Computed values

Sr5Ge2Te2 (#64); r2SCAN+rVV10; shear modulus 25.9 GPa; elastic modulus (E) 63.5 GPa; Poisson's ratio ν 0.22; volumetric mass density 4.74 g/cm3; B 38.4 GPa; universal anisotropy 0.16
Ag2HgTeBr2 (#36), (310)-oriented surface; r²SCAN; surface energy γ 0.12 J m⁻²
KIn(TeO3)2 (#62), r²SCAN-relaxed geometry; HSE06; calculated band-gap energy 4.11 eV
SrSiN2 (#14), substitutional sulfur on the nitrogen site, 4e site (0.29, 0.09, 0.92); r2SCAN with HSE06 band edges (remark: further charges may be stable); zero-phonon transition energy for hole capture by the q = 0 defect 3.12 eV; relaxation energy for hole capture in charge state 0 1.63 eV; average phonon energy for hole capture in charge state 0 55 meV; lower-bound Huang-Rhys factor for capture of a hole by the defect with charge 0 29.6; classical hole capture barrier (q = 0) 0.34 eV; peak photon energy emitted if hole capture by the 0 charge state is radiative 1.49 eV